Simulation summary

Within MS2, smithsonite (ZnCO3) in R-3c is found to have a unit-cell volume (hexagonal axes) of 279.0 Å³ and a number of formula units Z of 6. Within DFT-PBEsol, Zr3AlC2 MAX phase in P63/mmc is found to have a cell volume V (12 atoms) of 187.6 Å³ and a volume per atom of 15.63 Å³. Co2 Cu1 Hf1 in P4/mmm was studied in DFT-r2SCAN, where its volume of the conventional unit cell (Z = 1) equals 51.32 Å³ and its volume per atom equals 12.83 Å³. Within DFT-r2SCAN, In1 Pt2 Sb1 Ti2 in I-42d is found to have a conventional cell volume (24 atoms) of 475.0 Å³ and a volume per atom of 19.79 Å³. AgGe4P3 in Amm2 was studied in DFT-r2SCAN, where its volume of the conventional unit cell (Z = 2) equals 344.5 Å³. Within r2SCAN+U, Ce1 Cu2 O4 in I4_1/a is found to have a unit cell volume (28 atoms) of 318.1 Å³. Within MACE-MPA-0 (machine-learned potential), Ba2 S2 Se3 Si1 in Cm is found to have a unit cell volume (Z = 2) of 484.8 Å³. Within DFT-PBEsol, Mg1 Ru1 in P4/mmm is found to have a volume of the conventional unit cell of 30.16 Å³ and a number of formula units Z of 1. Within DFT-r2SCAN, ZrS in P4/nmm is found to have a cell volume of 71.86 Å³ and a number of atoms in the cell of 4. B4 Gd2 Mg1 O10 in P2_1/c was studied in DFT-r2SCAN, where its volume of the unit cell equals 314.5 Å³ and its number of atoms in the cell equals 34. Within r2SCAN+rVV10, La3InO6 in Cmc21 is found to have a unit cell volume of 651.2 Å³, a number of atoms in the cell of 40 and a volume per atom of 16.28 Å³. Within DFT-PBEsol, Co1 Ni3 Si4 Y2 in P-4m2 is found to have a unit cell volume (Z = 1) of 143.4 Å³ and a volume per atom of 14.34 Å³. Within DFT-PBEsol, Al4 In1 Ir5 in P4/mmm is found to have a conventional cell volume of 140.2 Å³ and a number of formula units Z of 1. O4 Pt1 Sn1 in Cmmm was studied in r2SCAN+D3(BJ), where its unit cell volume (12 atoms) equals 137.0 Å³. Ir1 Ru2 Zr3 in P4/mmm was studied in DFT-PBEsol, where its cell volume equals 102.3 Å³ and its number of atoms in the cell equals 6. Within DFT-r2SCAN, Al1 Mg1 O5 P1 in C2/c is found to have a volume of the conventional unit cell (Z = 4) of 324.5 Å³. Cd2 S1 Se1 in Cm was studied in Stillinger-Weber (force field), where its unit-cell volume equals 209.8 Å³ and its number of formula units Z equals 2. AlN in Fm-3m was studied in DFT-PBEsol, where its volume of the unit cell (Z = 4) equals 66.38 Å³ and its volume per atom equals 8.297 Å³. Within DFT-r2SCAN, Nd1 P2 Rh2 in P4/nmm is found to have a conventional cell volume of 164.9 Å³ and a number of atoms in the cell of 10. Within DFT-PBEsol, orthorhombic RhGe is found to have a unit cell volume of 119.4 Å³ and a number of formula units Z of 4. alpha-TiAu was studied in RPBE, where its unit-cell volume (Z = 2) equals 70.40 Å³ and its volume per atom equals 17.60 Å³. B3 Bi1 C3 Pd1 Sc2 in P3 was studied in DFT-r2SCAN, where its volume of the unit cell (Z = 1) equals 137.5 Å³. V2S5 in C2/m was studied in DFT-r2SCAN, where its unit cell volume (14 atoms) equals 275.5 Å³ and its volume per atom equals 19.68 Å³. F6 Sc1 Y1 in P-1 was studied in DFT-r2SCAN, where its unit cell volume (Z = 2) equals 194.1 Å³ and its volume per atom equals 12.13 Å³.